First-principles data

Calculations on AuS (Fm-3m) with LDA (VWN) (remark: doubtful: it includes the strain energy of another functional's geometry) yield a total-energy difference E − E_P21/c of 136.1 meV/atom.